DFT results

When Cs2PdCl4F (Cmmm) is calculated with r2SCAN, the mass per unit volume is 3.54 g/cm3, the formation energy with respect to competing phases is 20 meV/atom and the atomization energy per atom is 3.14 eV/atom.

When lutetium oxyhydroxide (P21/m, no. 11) is calculated with PBE, the mass per unit volume is 8.10 g/cm3, the formation energy with respect to competing phases is 6 meV/atom and the atomization energy per atom is 5.76 eV/atom.

We ran r2SCAN on TiNiGa (P-62m, no. 189) and found that its mass per unit volume is 7.17 g/cm3, its formation energy with respect to competing phases is -35 meV/atom, its atomization energy per atom is 4.64 eV/atom and its total density of states (TDOS) at E_F is 0.53 per eV per atom.

We ran r2SCAN on Ba2CuO2F (R-3m, no. 166) and found that its mass per unit volume is 5.01 g/cm3, its formation energy with respect to competing phases is 23 meV/atom and its atomization energy per atom is 5.00 eV/atom.

When 1T-GeTe2 (P-3m1) is calculated with r2SCAN+D4, the mass per unit volume is 6.35 g/cm3 and the total density of states (TDOS) at E_F is 0.61 per eV per atom.

In experiments on PdSb2 (pyrite, Pa-3), the density is 8.625 g/cm³ (298 K). When PdSb2 (Fm-3m) is calculated with r2SCAN, the mass per unit volume is 8.11 g/cm3, the atomization energy per atom is 3.29 eV/atom and the total density of states (TDOS) at E_F is 0.281 per eV per atom.

When ThRu4B4 (P42/n) (no spin) is calculated with r2SCAN, the mass per unit volume is 9.99 g/cm3, the atomization energy per atom is 6.78 eV/atom and the total density of states (TDOS) at E_F is 0.076 per eV per atom.

In experiments on AgNO3 (Pbca), the density is 4.352 g/cm³ (292 K). When AgNO3 (R3c) is calculated with r2SCAN+rVV10, the mass per unit volume is 4.70 g/cm3, the formation energy with respect to competing phases is -63 meV/atom and the atomization energy per atom is 3.64 eV/atom.

When Pd3Se2S4 (P21/c, no. 14) is calculated with r2SCAN, the mass per unit volume is 5.28 g/cm3, the formation energy with respect to competing phases is 8 meV/atom and the atomization energy per atom is 3.57 eV/atom.

When Th3U2Pd2Pt13 (P4/mmm, no. 123) is calculated with r2SCAN+rVV10, the mass per unit volume is 17.95 g/cm3, the formation energy with respect to competing phases is 18 meV/atom, the atomization energy per atom is 6.97 eV/atom and the total density of states (TDOS) at E_F is 0.43 per eV per atom.

We ran PBE on MgOsGa2 (P42/mnm, no. 136) and found that its mass per unit volume is 7.89 g/cm3, its formation energy with respect to competing phases is 40 meV/atom, its atomization energy per atom is 3.94 eV/atom and its total density of states (TDOS) at E_F is 0.66 per eV per atom.

When RbZn4As3 (P63/mmc) is calculated with r2SCAN+rVV10, the mass per unit volume is 5.30 g/cm3, the formation energy with respect to competing phases is 32 meV/atom and the atomization energy per atom is 2.44 eV/atom.

We ran r2SCAN on UBe2C2 (P-3m1, no. 164) and found that its mass per unit volume is 9.02 g/cm3, its formation energy with respect to competing phases is 82 meV/atom, its atomization energy per atom is 5.85 eV/atom and its total density of states (TDOS) at E_F is 0.48 per eV per atom.

When HgSe (sphalerite, F-43m) is measured, the density is 8.25 g/cm³. When HgSe (Pnma) is calculated with optB86b-vdW, the mass per unit volume is 8.53 g/cm3 and the formation energy with respect to competing phases is 44 meV/atom.

We ran r2SCAN+rVV10 on Hf2TiGeO8 (I-4, no. 82) and found that its mass per unit volume is 8.06 g/cm3, its formation energy with respect to competing phases is -2 meV/atom and its atomization energy per atom is 7.03 eV/atom.

We ran PBE on Ac2AgAu (Fm-3m, no. 225) and found that its mass per unit volume is 10.32 g/cm3, its formation energy with respect to competing phases is 27 meV/atom, its atomization energy per atom is 3.76 eV/atom and its total density of states (TDOS) at E_F is 0.64 per eV per atom.

Measurements on PtS2 (P-3m1) find a density of 7.66 g/cm³ (298 K). We ran optB86b-vdW on platinum disulfide (P63mc, no. 186) and found that its mass per unit volume is 7.45 g/cm3 and its formation energy with respect to competing phases is 8 meV/atom.

We ran r2SCAN on TiNiP (Pnma, no. 62) and found that its mass per unit volume is 6.19 g/cm3, its formation energy with respect to competing phases is -111 meV/atom, its atomization energy per atom is 5.37 eV/atom and its total density of states (TDOS) at E_F is 0.62 per eV per atom.

We ran PBE on Li2Po (Fm-3m) and found that its mass per unit volume is 4.88 g/cm3 and its atomization energy per atom is 2.73 eV/atom.

When MnRh (Pnma, no. 62) is calculated with r2SCAN, the mass per unit volume is 9.43 g/cm3, the formation energy with respect to competing phases is 95 meV/atom, the atomization energy per atom is 4.66 eV/atom and the total density of states (TDOS) at E_F is 1.09 per eV per atom.

When SrAlO(BO3) (Pnma, no. 62) is calculated with r2SCAN, the mass per unit volume is 4.07 g/cm3 and the atomization energy per atom is 6.37 eV/atom.

When RbTaSe3 (Cmc21) is calculated with r2SCAN+rVV10, the mass per unit volume is 5.89 g/cm3, the formation energy with respect to competing phases is -20 meV/atom and the atomization energy per atom is 4.59 eV/atom.

When La3Mo4O16F (P-1) is calculated with r2SCAN+rVV10, the mass per unit volume is 4.90 g/cm3, the formation energy with respect to competing phases is 11 meV/atom and the atomization energy per atom is 6.31 eV/atom.

We ran r2SCAN+rVV10 on lithium tetrachloroaluminate (Pc, no. 7) and found that its mass per unit volume is 1.96 g/cm3 and its atomization energy per atom is 3.72 eV/atom.

When CeTl (Cmcm, no. 63) is calculated with r2SCAN, the mass per unit volume is 8.89 g/cm3, the formation energy with respect to competing phases is 9 meV/atom, the atomization energy per atom is 3.45 eV/atom and the total density of states (TDOS) at E_F is 0.83 per eV per atom.

When Na3VS4 (I-43m) is calculated with r2SCAN, the mass per unit volume is 2.37 g/cm3, the formation energy with respect to competing phases is 35 meV/atom and the atomization energy per atom is 3.68 eV/atom.

We ran r2SCAN on Ba2BiNbO6 (Fm-3m, no. 225) and found that its mass per unit volume is 7.01 g/cm3, its formation energy with respect to competing phases is 38 meV/atom and its atomization energy per atom is 5.66 eV/atom.

When lead hafnate (Pna21, no. 33) is calculated with r2SCAN, the mass per unit volume is 10.21 g/cm3 and the atomization energy per atom is 6.30 eV/atom.

When KNbO2F2 (Cmc21) is calculated with r2SCAN+rVV10, the mass per unit volume is 3.76 g/cm3, the formation energy with respect to competing phases is 6 meV/atom and the atomization energy per atom is 5.68 eV/atom.

We ran r2SCAN+U on Mg2Ni3CoO6 (C2/m, no. 12) and found that its mass per unit volume is 5.66 g/cm3 and its formation energy with respect to competing phases is 6 meV/atom.

We ran r2SCAN+rVV10 on Lu2TeO6 (P21212) and found that its mass per unit volume is 8.12 g/cm3, its formation energy with respect to competing phases is 23 meV/atom and its atomization energy per atom is 5.99 eV/atom.

Measurements on LiLuF4 (I41/a) find a density of 6.15 g/cm³. When tetragonal LLF is calculated with r2SCAN, the mass per unit volume is 6.24 g/cm3, the formation energy with respect to competing phases is -23 meV/atom and the atomization energy per atom is 5.58 eV/atom.